First-principles data

DFT (r2SCAN) run on Zn4Au2Sr [P42/mnm] (remark: metallic, and in good metals electrons carry most of the heat) finished: K/μ = 4.41, longitudinal sound velocity vL = 3.34 km/s, transverse sound velocity = 1.39 km/s, average sound velocity = 1.58 km/s, T_Debye = 177 K, minimum lattice thermal conductivity = 0.48 W/mK
DFT (r2SCAN) run on ReCu3Br2F6 [C2/m] finished: magnetic moment at the Re site = 1.31 μ_B
r²SCAN+rVV10 run on VSr2S4 [P21/m] finished: K/μ = 2.23, longitudinal sound velocity vL = 4.25 km/s, transverse sound velocity = 2.25 km/s, average sound velocity = 2.52 km/s, T_Debye = 258 K, minimum lattice thermal conductivity = 0.58 W/mK
DFT (r2SCAN) run on Mg7In [I4/mmm] finished: ρλ along the worst axis = 13.5 ×10⁻¹⁶ Ω m²
DFT (r2SCAN) run on Tc3Np2Si4 [P21/c] finished: total DOS at the Fermi energy calculated with SOC = 0.62 per eV per atom
DFT (r2SCAN) run on Al3ZnCr8 [P4/mmm] finished: bulk modulus B = 111 GPa
DFT (r2SCAN) run on Al3Cu2PtZr3 [P-62m] finished: mean imaginary part of the interband dielectric function from 800 to 2500 nm = 35
r²SCAN+rVV10 run on monoclinic HfTe3(001) deposited on hexagonal Sc5Ge3(10-10) finished: ideal work of separation (W_sep) = 2.04 J/m2, smallest cross-interface atomic separation = 2.80 Å, Φ(film) − Φ(substrate) = 1.74 eV